First-principles data

Task: estimate the r2SCAN, harmonic result for ScCuBaS3 (Cmcm, no. 63) (element: Ba).
Answer: root-mean-square displacement of Ba along one axis at 298 K by r2SCAN 0.101 Å